DyBaIO6 [P312, No. 149] by r2SCAN (remark: 4f levels left out) -> distance to the convex hull 0.0 meV atom⁻¹, ρ_calc 5.72 g/cc, formation energy with SOC -2.067 eV/atom
NiAu2AlO6 [C2/c] by r2SCAN+U -> distance to the convex hull 133 meV atom⁻¹, ρ_calc 8.68 g/cc, formation energy with SOC -1.103 eV/atom
InMgF3 [C2/m, No. 12] by r2SCAN+rVV10 -> distance to the convex hull 94 meV atom⁻¹, E_coh 4.41 eV/atom, ρ_calc 4.12 g/cc
Cs2NaCmI6 [Fm-3m, No. 225] by r2SCAN+rVV10 -> distance to the convex hull 14 meV atom⁻¹, E_coh 3.20 eV/atom, ρ_calc 4.74 g/cc, total magnetic moment 7 μB per formula unit, formation energy with SOC -1.621 eV/atom
LaK2IO6 [Fm-3m, No. 225] by r2SCAN -> distance to the convex hull 0.0 meV atom⁻¹, E_coh 4.25 eV/atom, ρ_calc 4.77 g/cc, formation energy with SOC -1.849 eV/atom
CoSnF4 [P-1] by r2SCAN+U -> distance to the convex hull 24 meV atom⁻¹, ρ_calc 5.08 g/cc, formation energy with SOC -2.362 eV/atom
LaAg2LiCl6 [R3, No. 146] by r2SCAN+rVV10 -> distance to the convex hull 75 meV atom⁻¹, E_coh 3.77 eV/atom, ρ_calc 3.90 g/cc
Ta4K2O11 [R-3c, No. 167] by r2SCAN -> distance to the convex hull 0.0 meV atom⁻¹, E_coh 6.83 eV/atom, ρ_calc 7.71 g/cc, formation energy with SOC -3.018 eV/atom
Li4ZnN6H12 [C222_1, No. 20] by r2SCAN -> distance to the convex hull 0.0 meV atom⁻¹, E_coh 3.31 eV/atom, ρ_calc 1.68 g/cc
Pu2SrS4 [Cmcm, No. 63] by r2SCAN+rVV10 -> distance to the convex hull 49 meV atom⁻¹, E_coh 5.30 eV/atom, ρ_calc 6.49 g/cc, formation energy with SOC -2.181 eV/atom
BiSr8Sb3I4 [R-3m, No. 166] by r2SCAN+rVV10 -> distance to the convex hull 11 meV atom⁻¹, E_coh 3.57 eV/atom, ρ_calc 4.68 g/cc, formation energy with SOC -1.539 eV/atom
Al2CdSe2S2 [C2, No. 5] by r2SCAN -> distance to the convex hull 4 meV atom⁻¹, E_coh 3.81 eV/atom, ρ_calc 3.78 g/cc
KHgTlSe [F-43m] by r2SCAN+rVV10 -> distance to the convex hull 60 meV atom⁻¹, E_coh 2.28 eV/atom, ρ_calc 7.51 g/cc, formation energy with SOC -0.563 eV/atom
PbIn2PuO8 [Cmmm] by r2SCAN -> distance to the convex hull 70 meV atom⁻¹, E_coh 4.64 eV/atom, ρ_calc 8.27 g/cc, formation energy with SOC -1.859 eV/atom
Ba2NpO10P2 [C2/m, No. 12] by r2SCAN+U -> distance to the convex hull 0.0 meV atom⁻¹, ρ_calc 5.20 g/cc
NaVO2(IO3)2·H2O [P2_1, No. 4] by r2SCAN+rVV10 -> distance to the convex hull 0.0 meV atom⁻¹, E_coh 3.83 eV/atom, ρ_calc 4.11 g/cc, formation energy with SOC -1.202 eV/atom
CaBaNa2Cl6 [R3, No. 146] by r2SCAN+rVV10 -> distance to the convex hull 57 meV atom⁻¹, E_coh 4.01 eV/atom, ρ_calc 2.62 g/cc
ReCr2O6 [P4_2/mnm, No. 136] by r2SCAN+U -> distance to the convex hull 11 meV atom⁻¹, ρ_calc 6.94 g/cc, formation energy with SOC -2.135 eV/atom
PuNa5O6 [C2/m, No. 12] by r2SCAN -> distance to the convex hull 0.0 meV atom⁻¹, E_coh 4.30 eV/atom, ρ_calc 4.95 g/cc, formation energy with SOC -2.220 eV/atom
TiY4O4Se4 [C2/m, No. 12] by r2SCAN -> distance to the convex hull 0.0 meV atom⁻¹, E_coh 6.22 eV/atom, ρ_calc 5.24 g/cc
SrSiP2 [I-42d, No. 122] by r2SCAN -> distance to the convex hull 15 meV atom⁻¹, E_coh 4.14 eV/atom, ρ_calc 3.21 g/cc
SrIF [P4/nmm] by r2SCAN+rVV10 -> distance to the convex hull 0.0 meV atom⁻¹, E_coh 4.60 eV/atom, ρ_calc 4.90 g/cc, formation energy with SOC -3.165 eV/atom
Cs2LiCmCl6 [Fm-3m, No. 225] by r2SCAN+rVV10 -> distance to the convex hull 0.0 meV atom⁻¹, E_coh 3.99 eV/atom, ρ_calc 4.21 g/cc, total magnetic moment 7 μB per formula unit, formation energy with SOC -2.463 eV/atom
AgCsBrF [P6_3mc, No. 186] by r2SCAN+rVV10 -> distance to the convex hull 44 meV atom⁻¹, E_coh 3.21 eV/atom, ρ_calc 4.80 g/cc